Simulation summary

Crystal; Space group; Theory; Result
LuVNO; P4/mmm; PET-OMat-S (machine-learned potential); "unit cell volume 48.56 Å³; number of atoms in the cell 4; volume per atom 12.14 Å³"
Zr2SiN; P63/mmc; r²SCAN; "unit cell volume 123.8 Å³; number of atoms in the cell 8; volume per atom 15.47 Å³"
CrVO4-type AlO4P; -; GGA-PBEsol; "unit cell volume 235.2 Å³; number of atoms in the cell 24"
As2GeMg; I-42d; GGA-PBE; "unit cell volume 408.7 Å³; number of formula units Z 4"